{"formula": "AgPS", "sg": "Pnma", "xc": "PET-OMAD-S (machine-learned potential)", "volume of the conventional unit cell (12 atoms) [Å³]": 240.7}
{"formula": "NiCoC₂", "sg": "Amm2", "xc": "MACE-MPA-0 (machine-learned potential)", "volume of the conventional unit cell [Å³]": 62.43, "number of atoms in the cell": 8, "volume per atom [Å³]": 7.804}
{"formula": "NiFe₂Hf₃", "sg": "P4/mmm", "xc": "WC", "volume of the conventional unit cell [Å³]": 89.97, "number of atoms in the cell": 6}
{"formula": "AlV₂B₆", "sg": "R3̄m", "xc": "GGA-PBE", "volume of the conventional unit cell (hexagonal axes, Z = 3) [Å³]": 216.3}
{"formula": "HfNb2Zr3C3N3", "sg": "P31m", "xc": "GGA-PBE", "volume of the conventional unit cell [Å³]": 143.5, "number of atoms in the cell": 12}
{"formula": "Hf5Mn3Ir2", "sg": "R-3m", "xc": "r²SCAN", "volume of the conventional unit cell (hexagonal axes) [Å³]": 487.8, "number of formula units Z": 3, "volume per atom [Å³]": 16.26}
{"formula": "IrTaSi₂", "sg": "Pmn2₁", "xc": "PET-OMat-S (machine-learned potential)", "volume of the conventional unit cell [Å³]": 115.9, "number of formula units Z": 2}
{"formula": "AcCsTe₂", "sg": "Fd3̄m", "xc": "r2SCAN+rVV10", "volume of the conventional unit cell [Å³]": 2902, "number of atoms in the cell": 64}
{"formula": "SnHfS₃Te", "sg": "P3m1", "xc": "vdW-DF3-opt2", "volume of the conventional unit cell (Z = 1) [Å³]": 148.6}
{"formula": "AuO", "sg": "P21/c", "xc": "r2SCAN+D3(BJ)", "volume of the conventional unit cell (8 atoms) [Å³]": 115.7, "volume per atom [Å³]": 14.47}
{"formula": "Sn₃MgPb₂Se₆", "sg": "C2/m", "xc": "MACE-MPA-0 (machine-learned potential)", "volume of the conventional unit cell [Å³]": 670.5, "number of formula units Z": 2}
{"formula": "CdI2", "sg": "R-3m", "xc": "optB88-vdW", "volume of the conventional unit cell (hexagonal axes, 9 atoms) [Å³]": 330.2}
{"formula": "ordered Ba₀.₅Ca₀.₅O", "sg": "P4/mmm", "xc": "PET-OMAD-S (machine-learned potential)", "volume of the conventional unit cell [Å³]": 71.04, "number of atoms in the cell": 4}
{"formula": "GaAgZn₂Ba", "sg": "I4mm", "xc": "AM05", "volume of the conventional unit cell [Å³]": 219.4, "number of atoms in the cell": 10}
{"formula": "BiCa₂Ba₂AsO", "sg": "I4mm", "xc": "r2SCAN+rVV10", "volume of the conventional unit cell (Z = 2) [Å³]": 403.6}
{"formula": "YMg11Al", "sg": "C2/m", "xc": "r²SCAN", "volume of the conventional unit cell (Z = 2) [Å³]": 593.3, "volume per atom [Å³]": 22.82}
{"formula": "Sn₂Pd₄YMg", "sg": "R3̄m", "xc": "r²SCAN", "volume of the conventional unit cell (hexagonal axes, Z = 3) [Å³]": 435.3}
{"formula": "Bi₂Ba₂S₇", "sg": "Imma", "xc": "GAM", "volume of the conventional unit cell [Å³]": 1341, "number of atoms in the cell": 44}
{"formula": "Ba₂OS", "sg": "R3̄m", "xc": "MACE-MPA-0 (machine-learned potential)", "volume of the conventional unit cell (hexagonal axes, 12 atoms) [Å³]": 327.5}
{"formula": "TaAsP", "sg": "C2/m", "xc": "PET-OMAD-S (machine-learned potential)", "volume of the conventional unit cell (12 atoms) [Å³]": 200.4}
{"formula": "GaInHf₄C₂", "sg": "Pmma", "xc": "r²SCAN", "volume of the conventional unit cell [Å³]": 270.9, "number of formula units Z": 2}
{"formula": "Al₅Ga₂As₇", "sg": "R3m", "xc": "r²SCAN", "volume of the conventional unit cell (hexagonal axes) [Å³]": 959.6, "number of atoms in the cell": 42}
{"formula": "ZnCd₃Se₄", "sg": "P2₁", "xc": "Stillinger-Weber (force field)", "volume of the conventional unit cell [Å³]": 422.1, "number of formula units Z": 2}
{"formula": "La3Sb3N", "sg": "C2/m", "xc": "r2SCAN+rVV10", "volume of the conventional unit cell [Å³]": 814.5, "number of atoms in the cell": 28}